{"compound": "MoNi₆Zn", "space_group": "P4/mmm", "method": "PET-OMat-S (machine-learned potential)", "unit cell volume [Å³]": 92.53, "number of formula units Z": 1, "volume per atom [Å³]": 11.57}
{"compound": "BaSr₃Al₂Nb₂O₁₂", "space_group": "I4mm", "method": "r2SCAN", "unit cell volume [Å³]": 490.0, "number of formula units Z": 2}
{"compound": "HfZrSnSe₆", "space_group": "P312", "method": "rev-vdW-DF2", "unit cell volume (9 atoms) [Å³]": 231.3, "volume per atom [Å³]": 25.70}
{"compound": "SrIrCl₆", "space_group": "C2/c", "method": "r2SCAN+rVV10", "unit cell volume (Z = 4) [Å³]": 776.3}
{"compound": "AlCrF₅", "space_group": "Immm", "method": "r2SCAN+U+rVV10", "unit cell volume [Å³]": 165.9, "number of formula units Z": 2}
{"compound": "Zr₂C", "space_group": "P3̄m1", "method": "PET-OMAD-S (machine-learned potential)", "unit cell volume (Z = 1) [Å³]": 50.79}
{"compound": "Mn₃Ge", "space_group": "I4/mmm", "method": "PBEsol", "unit cell volume [Å³]": 94.14, "number of formula units Z": 2}
{"compound": "ZnLaPt", "space_group": "P4/nmm", "method": "MACE-MPA-0 (machine-learned potential)", "unit cell volume [Å³]": 132.0, "number of atoms in the cell": 6, "volume per atom [Å³]": 22.00}
{"compound": "PbCd₂SnTe₄", "space_group": "Pmmm", "method": "SevenNet-l3i5 (machine-learned potential)", "unit cell volume [Å³]": 251.4, "number of formula units Z": 1}
{"compound": "Zr₂RuSi₂", "space_group": "Immm", "method": "r2SCAN", "unit cell volume (Z = 2) [Å³]": 167.2, "volume per atom [Å³]": 16.72}
{"compound": "Mg₃SSe₂", "space_group": "I4̄m2", "method": "PBE", "unit cell volume (Z = 2) [Å³]": 314.9}
{"compound": "ErNiZnSi₂", "space_group": "Cmmm", "method": "r2SCAN", "unit cell volume (20 atoms) [Å³]": 331.4}
{"compound": "Mn2Al", "space_group": "I4/mmm", "method": "OFR2", "unit cell volume [Å³]": 67.38, "number of formula units Z": 2}
{"compound": "CaPb₃", "space_group": "Pm3̄m", "method": "LDA", "unit cell volume [Å³]": 110.1, "number of atoms in the cell": 4}
{"compound": "BaAs3", "space_group": "P21/c", "method": "PET-MAD-S 1.6 (machine-learned potential)", "unit cell volume [Å³]": 465.0, "number of atoms in the cell": 16}
{"compound": "TiCo₇", "space_group": "Fm3̄m", "method": "r2SCAN", "unit cell volume (Z = 4) [Å³]": 362.2}